DFT results

## ordered Ga0.25Al0.75Sb (P3m1)
PET-OMat-S (machine-learned potential) results
mean lattice thermal conductivity at 300 K: 22.11 W/(m K)
lattice thermal conductivity across the c axis at 300 K: 23.57 W/(m K)
lattice thermal conductivity along the c axis at 300 K: 19.20 W/(m K)
mean lattice thermal conductivity at 300 K with a single isotope of each element: 22.43 W/(m K)

## BiNbO4 (C2/c)
r2SCAN results
density: 7.69 g/cm³
energy above competing phases: 18 meV/atom
cohesive energy: 5.63 eV/atom
experimental value: BiNbO4 (phase not stated): density = 7.297 g/cm³ (from XRD lattice parameters)

## NbSe2, 2D slab, +0.5% uniaxial strain in its plane, at right angles to a shortest lattice vector
GFN1-xTB (tight binding) results
remark: without LO-TO splitting
highest zone-center phonon: 267 cm-1

## ScInAlN3 (P3m1)
PBE results
calculated smallest direct gap: 2.281 eV